| formula | symmetry | system | theory | result |
|---|---|---|---|---|
| cubic Y4PtAg | F-43m, #216 | - | r2SCAN meta-GGA | energy above the convex hull 2 meV/atom; cohesion energy 4.78 eV/atom; Fermi-level density of states 0.77 per eV per atom; unenhanced Sommerfeld coefficient γ 10.92 mJ/(mol K²); calculated density 7.00 g/cm^3; formation energy with SOC -0.607 eV/atom |
| hexagonal ruthenium monoboride (RuB) | P-6m2, #187 | - | PET-OMAD-S (machine-learned potential) | lowest optical-branch frequency at the BZ center (negative for an imaginary mode) 567.2 1/cm; coefficient of linear expansion at 300 K averaged over the three principal axes 5.500 10⁻⁶/K; linear thermal expansion coefficient perpendicular to the c axis at 300 K 5.643 10⁻⁶/K; linear thermal expansion coefficient parallel to the c axis at 300 K 5.214 10⁻⁶/K; Grüneisen parameter at 300 K 1.595; C_p at 300 K 37.34 J/(mol K) |
| monoclinic Ba2Pd6ZnAs | C2/m, #12 | - | r2SCAN meta-GGA | energy above the convex hull 74 meV/atom; cohesion energy 3.93 eV/atom; Fermi-level density of states 0.39 per eV per atom; unenhanced Sommerfeld coefficient γ 9.1 mJ/(mol K²); calculated density 8.01 g/cm^3 |
| tetragonal zirconium silicon telluride (ZrSiTe) | P4/nmm, #129 | - | r2SCAN+rVV10 | heat capacity C_v at 50 K 17.1 J/(mol K); heat capacity C_v at 100 K 42.3 J/(mol K); heat capacity C_v at 200 K 63.0 J/(mol K); heat capacity C_v at 298 K 69.0 J/(mol K); heat capacity C_v at 600 K 73.2 J/(mol K); heat capacity C_v at 1000 K 74.4 J/(mol K) |
| cubic Mg4Pt7Ge6 | Im-3m, #229 | - | r2SCAN meta-GGA | energy above the convex hull 0.0 meV/atom; cohesion energy 4.78 eV/atom; Fermi-level density of states 0.24 per eV per atom; unenhanced Sommerfeld coefficient γ 9.7 mJ/(mol K²); calculated density 11.39 g/cm^3; formation energy with SOC -0.649 eV/atom |
| orthorhombic Sc6GeTe2 | Pnma, #62 | - | r2SCAN meta-GGA | energy above the convex hull 0.0 meV/atom; cohesion energy 4.52 eV/atom; Fermi-level density of states 0.64 per eV per atom; unenhanced Sommerfeld coefficient γ 13.50 mJ/(mol K²); calculated density 4.80 g/cm^3; formation energy with SOC -0.898 eV/atom |
| cubic Mg3V2Al18 | Fd-3m, #227 | - | r2SCAN meta-GGA | heat capacity C_v at 50 K 64 J/(mol K); heat capacity C_v at 100 K 248 J/(mol K); heat capacity C_v at 200 K 444 J/(mol K); heat capacity C_v at 298 K 508 J/(mol K); heat capacity C_v at 600 K 557 J/(mol K); heat capacity C_v at 1000 K 568 J/(mol K) |
| hexagonal TaNiGa | P-62m, #189 | (10-10) facet, slab thickness = 5.4 Å | PBEsol+DMFT | linear specific heat coefficient γ 9.042 mJ/(mol K²) |